Computed values

Calculations on the As 3d photoelectron line of chalcopyrite zinc tin arsenide (reference: arsenic, in space group 166) with DFT-r2SCAN yield a BE relative to the VBM of 40.52 eV, a core-level shift of -1.18 eV, an initial-state CLS of -1.36 eV and a BE shift due to core-hole screening of 0.18 eV.
Calculations on LiNiCr(PO4)2 (space group Pc, no. 7) with r2SCAN+U yield a shear modulus of elasticity of 67 GPa and a modulus of elasticity of 165 GPa.